Simulation summary

PET-OMAD-S (machine-learned potential) run on SrLaIr2Ge4 [Amm2] finished: bulk modulus = 95 GPa
MACE-MPA-0 (machine-learned potential) run on Cu4Sb [I4/m, No. 87] finished: bulk modulus = 107 GPa
PET-OMat-S (machine-learned potential) run on Na2LaBiTeS3 [Pm, No. 6] finished: bulk modulus = 34 GPa
DFT-r2SCAN run on Sc2CSe [R-3m, No. 166] finished: bulk modulus = 122 GPa